r²SCAN gives Sn₄SeS₃ (Cm) a unit cell volume of 503.5 Å³, a number of formula units Z of 2 and a volume per atom of 31.47 Å³.

r²SCAN gives Gd3CsNa2S6 (C2/m) a unit cell volume of 633.9 Å³ and a number of atoms in the cell of 24.

r2SCAN+rVV10 predicts that Ag₂MgSn₂Cl₈ (C2) has a unit cell volume (Z = 2) of 620.9 Å³.

GFN1-xTB (tight binding) gives InGa3N4 (Pm-3m) a unit cell volume (8 atoms) of 94.34 Å³.

HSEsol predicts that V₅WRu₄ (P4/mmm) has a unit cell volume of 130.8 Å³ and a number of atoms in the cell of 10.

GFN1-xTB (tight binding) predicts that Sn₂Ge₂CSi₇ (Cm) has a unit cell volume (Z = 2) of 514.3 Å³.

r²SCAN predicts that K2SeF2Cl4 (I4/mmm) has a unit cell volume of 428.9 Å³ and a number of formula units Z of 2.

r²SCAN gives LiZrIrSn (P42/mmc) a unit cell volume of 137.9 Å³, a number of atoms in the cell of 8 and a volume per atom of 17.23 Å³.

GGA-PBEsol gives Pb₂ZrNbO₆ (P4mm) a unit cell volume (10 atoms) of 139.6 Å³.

PET-OMat-S (machine-learned potential) predicts that BaAg₂GeS₄ (I222) has a unit cell volume of 395.0 Å³ and a number of formula units Z of 2.

GGA-PBEsol gives Zr₂CuGe (P4/mmm) a unit cell volume of 69.43 Å³, a number of atoms in the cell of 4 and a volume per atom of 17.36 Å³.

vdW-DF-cx gives S (elemental sulfur) (Cmme) a unit cell volume of 187.8 Å³ and a number of atoms in the cell of 8.

vdW-DF-cx predicts that half-Heusler MgPtSb has a unit cell volume (12 atoms) of 249.6 Å³.

LAK predicts that MgYAgCu (F4̄3m) has a unit cell volume of 332.1 Å³ and a number of formula units Z of 4.

DFT-LDA predicts that Cd₂SSe (I4̄2d) has a unit cell volume of 414.5 Å³ and a number of formula units Z of 4.

PET-OMat-S (machine-learned potential) gives Ba₃Au₂Zn₂P₄ (P3̄m1) a unit cell volume (11 atoms) of 275.1 Å³ and a volume per atom of 25.01 Å³.

SevenNet-l3i5 (machine-learned potential) predicts that YScGaN₃ (Imm2) has a unit cell volume of 146.3 Å³ and a number of atoms in the cell of 12.

rigid-ion Morse (force field) gives BaFe4O7 (P63/m) (remark: not the ground state) a unit cell volume (24 atoms) of 311.3 Å³.

r²SCAN predicts that ordered Sr₀.₇₅Ca₀.₂₅O₂ (I4/mcm) has a unit cell volume (48 atoms) of 655.7 Å³.

DFT-LDA predicts that LaSeO3Cl (P21/m) has a unit cell volume of 270.0 Å³ and a number of atoms in the cell of 12.

r²SCAN gives BaZnTiSe₄ (P4/nbm) a unit cell volume (Z = 2) of 417.8 Å³ and a volume per atom of 29.84 Å³.

PET-OMat-S (machine-learned potential) gives Na₂Al₂P₂S (C2/m) a unit cell volume (Z = 2) of 306.4 Å³.

r2SCAN0 predicts that EuF₂ (europous fluoride) (Fm3̄m) has a unit cell volume of 196.4 Å³ and a number of formula units Z of 4.

r2SCAN+D3(BJ) predicts that Ba₃SiS₄O (R3m) has a unit cell volume (hexagonal axes, 27 atoms) of 744.6 Å³ and a volume per atom of 27.58 Å³.